| compound | space group | theory | V_zz at the In nucleus [×10²¹ V/m²] | In quadrupolar asymmetry parameter η_Q | In quadrupolar coupling magnitude [MHz] | highest NQR transition frequency for In [MHz] |
|---|---|---|---|---|---|---|
| Tl3InSe2 | C2/m, monoclinic | r²SCAN+rVV10 | -7.65 | 0.66 | 143 | 23.0 |